Calculated properties

Within r2SCAN+rVV10, a film of cubic PrB<sub>6</sub>(111) on fcc Au(111) is found to have a work of separation per unit area of 1.98 J/m², a shortest interatomic distance across the interface of 2.36 Å and a contact potential difference V<sub>CPD</sub> of -1.08 eV.

YPdGa (space group No. 62) was studied in r2SCAN, where its G equals 28 GPa and its Young's modulus E equals 77 GPa.

Na<sub>3</sub>FeO<sub>3</sub> (space group No. 9) was studied in r2SCAN+U, where its elastic tensor component C<sub>11</sub> equals 93.0 GPa, its elastic tensor component C<sub>12</sub> equals 45.0 GPa, its elastic tensor component C<sub>13</sub> equals 44.5 GPa, its elastic tensor component C<sub>22</sub> equals 85.3 GPa, its elastic tensor component C<sub>23</sub> equals 35.3 GPa and its elastic tensor component C<sub>33</sub> equals 118 GPa.

the RhPt<sub>3</sub>In(001) surface (space group No. 63) (5.9-Å-thick slab) was studied in rev-vdW-DF2 (remark: doubtful: it includes the strain energy of another functional's geometry), where its specific surface energy equals 1.95 J/m².

Within r2SCAN+rVV10 shifted to the HSE06 gap, Mg<sub>4</sub>TeSe<sub>3</sub> (space group No. 160) is found to have a refractive index in the long-wavelength limit of 2.15, a high-frequency dielectric constant of 4.63, an index of refraction n for 589 nm light of 2.25, an optical anisotropy Δn in the long-wavelength limit of 0.005, a birefringence (λ = 589 nm) of 0.006 and an E<sub>onset</sub> (direct absorption, α = 1/μm) of 3.41 eV.

Within r2SCAN, NaLu(SO<sub>4</sub>)<sub>2</sub> (space group No. 11) is found to have an electron effective mass m<sub>e</sub>* along the b direction of 0.98 m_0, a conduction-band effective mass along a of 2.7 m_0 and an effective electron mass along c* of 9.2 m_0.

Within PBEsol, neutral interstitial boron in HfZr<sub>3</sub>NbN<sub>5</sub> (space group No. 160) (30-atom simulation cell) is found to have an average DOS within approximately ±0.4 eV of the Fermi level of 0.308 states/eV per atom.

Ho<sub>2</sub>(C<sub>2</sub>O<sub>4</sub>)(HPO<sub>3</sub>)<sub>2</sub>·4H<sub>2</sub>O (space group No. 2) was studied in r2SCAN, where its high-frequency dielectric constant equals 2.60, its ionic dielectric constant equals 3.46, its real part of the refractive index equals 1.61, its Δn equals 0.087, its below-gap reflectance equals 0.055 and its electronic polarizability α<sub>e</sub> equals 25.5 Å³ per formula unit.

Within r2SCAN, Y<sub>3</sub>MgAl<sub>2</sub> (space group No. 123) is found to have a 4d-projected electron count per Y site in the occupied bands of 2.3, an Y 4d-band center vs. E<sub>F</sub> (occupied states) of -1.67 eV, a 3p-projected electron count per Al site in the occupied bands of 2.3 and an Al 3p-band center vs. E<sub>F</sub> (occupied states) of -2.06 eV.

MnNi<sub>6</sub>Rh<sub>5</sub> (space group No. 71) was studied in r2SCAN, where its plasma energy equals 5.14 eV, its √⟨v_F²⟩ equals 3.82 ×10⁵ m/s, its ρ<sub>0λ</sub> product equals 9.10 ×10⁻¹⁶ Ω m², its minimum unscreened plasma frequency equals 4.91 eV, its Drude plasma energy (maximum over directions) equals 5.32 eV and its product of resistivity and electron mean free path along the most favourable axis equals 8.49 ×10⁻¹⁶ Ω m².

Within r2SCAN, Ca<sub>3</sub>Au<sub>2</sub>Bi<sub>2</sub> (space group No. 65) is found to have a G of 18 GPa and a Young's modulus E of 49 GPa.

Within r2SCAN, BaPt2GaGe (space group I4mm) is found to have a density of states at the Fermi energy of 0.46 per eV per atom.

Ce3MgAlS7 (space group P63) (at 300 K) was studied in r2SCAN, where its cubic-to-harmonic force ratio in percent at classical thermal displacements equals 18, its percent 4-phonon contribution to τ⁻¹ of heat-carrying phonons equals 4 and its Wigner coherence term as a percentage of total κ<sub>L</sub> equals 13.

Within HSE06, MgBeZn<sub>2</sub>Se<sub>4</sub> (space group No. 160) is found to have a calculated minimum direct band gap of 2.902 eV.

Within HSE06 + SOC, p-type carriers in Mg<sub>2</sub>SeS (space group No. 166) is found to have a S (900 K, doping 1e+18 cm⁻³) of 666 μV K⁻¹, a S (900 K, doping 1e+19 cm⁻³) of 469 μV K⁻¹, a S (900 K, doping 1e+20 cm⁻³) of 279 μV K⁻¹ and a S (900 K, doping 1e+21 cm⁻³) of 131 μV K⁻¹.

Within r2SCAN, Ho<sub>3</sub>GaS<sub>6</sub> (space group No. 36) (remark: without LO-TO splitting) is found to have a highest Γ-point phonon frequency of 376 cm^-1.

Within HSE06, C<sub>6</sub>H<sub>14</sub>Cl<sub>2</sub>N<sub>2</sub>O<sub>2</sub>Pt (space group No. 7) is found to have a calculated smallest direct gap of 4.44 eV, a calculated band gap with SOC of 4.15 eV and a calculated minimum vertical band gap in the presence of SOC of 4.20 eV.

Within r2SCAN, Pd<sub>7</sub>Cu<sub>4</sub>Ag (space group No. 12) is found to have an average partial charge on palladium by Bader partitioning of -0.16 e, an average partial charge on copper by Bader partitioning of 0.26 e and an average partial charge on silver by Bader partitioning of 0.08 e.

Within r2SCAN, SrSnS<sub>2</sub> (space group No. 31) is found to have an effective mass of electrons of 0.22 m_0.

Ca<sub>2</sub>C (space group No. 123) was studied in r2SCAN, where its V<sub>zz</sub>(C) equals -5.84 ×10²¹ V/m² and its η of the EFG at C equals 0.00.

AgAlSnTe<sub>4</sub> (space group No. 82) was studied in r2SCAN + SOC (remark: The undoped crystal's own electrons and holes change the coefficient by 10 μV/K or more up to 10¹⁹ per cm³ at 900 K, and the second set's often at heavier doping and lower temperature too. Those values hang on the gap, and on giving electrons and holes the same relaxation time. r2SCAN usually makes a gap too narrow. HSE06 gives these bands a gap of 0.96 eV), where its undoped Seebeck coefficient at 300 K equals 101 μV K⁻¹, its undoped Seebeck coefficient at 600 K equals -45 μV K⁻¹ and its undoped Seebeck coefficient at 900 K equals -54 μV K⁻¹.

Y<sub>2</sub>Zr<sub>4</sub>Al<sub>3</sub>C<sub>3</sub> (space group No. 15) was studied in r2SCAN, where its V<sub>zz</sub>(Y) equals 4.71 ×10²¹ V/m² and its η of the EFG at Y equals 0.11.

Within LDA, a neutral Te vacancy in TeO3 (space group P6322) (48-atom cell) is found to have a total spin magnetic moment of the cell of 6 μ_B and a max. atomic spin moment m<sub>s</sub> of 0.690 μ_B.

KFeInF6 (space group C2/c) was studied in r2SCAN+U shifted to the HSE06 gap, where its refractive index (589 nm, 3° from c) equals 1.43, its refractive index n<sub>b</sub> at 589 nm equals 1.45 and its refractive index n for 589 nm light polarised nearly normal to the b–c plane equals 1.45.

Within r2SCAN, the random-alloy phase of Ag<sub>0.125</sub>Cu<sub>0.875</sub>AlS<sub>2</sub> (space group No. 122) is found to have an average Cu–S nearest-neighbor distance of 2.31 Å and an average Ag–S nearest-neighbor distance of 2.50 Å.

Within r2SCAN, BaSrGa<sub>4</sub>O<sub>8</sub> (space group No. 162) is found to have an average partial charge on barium by Bader partitioning of 1.62 e, an average partial charge on strontium by Bader partitioning of 1.68 e, an average partial charge on gallium by Bader partitioning of 1.91 e and an average partial charge on oxygen by Bader partitioning of -1.37 e.

Within LDA, GaAlNP (space group No. 156) is found to have a G<sub>Hill</sub> of 52.83 GPa, a modulus of elasticity (Hill average) of 136.9 GPa, a second-order elastic constant C<sub>11</sub> of 168.1 GPa, a second-order elastic constant C<sub>12</sub> of 83.46 GPa, a second-order elastic constant C<sub>13</sub> of 61.13 GPa and a second-order elastic constant C<sub>33</sub> of 267.4 GPa.

Within r2SCAN, Rh2AlIn (space group R-3m) (4 + 4 superlattice) is found to have an average DOS within approximately ±0.4 eV of the Fermi level of 0.386 states/eV per atom.

Within r2SCAN, CaZrAs (space group No. 129) is found to have a G of 45.9 GPa, a Young's modulus E of 114 GPa, a Poisson ratio (ν) of 0.24, a theoretical density of 4.89 g/cm³, a B of 72.3 GPa and a universal anisotropic index of 0.36.

Within r2SCAN, LaPt2Cu3 (space group Cmmm) is found to have an incompressibility of 150 GPa.

Within r2SCAN, Ba<sub>4</sub>Ag<sub>3</sub>Si<sub>20</sub> (space group No. 218) is found to have a total magnetic moment per atom of 0.00 Bohr magnetons per atom.

PuSeI (space group No. 59) was studied in r2SCAN+rVV10, where its distance between the nearest plutonium and selenium atoms equals 2.89 Å and its distance between the nearest plutonium and iodine atoms equals 3.10 Å.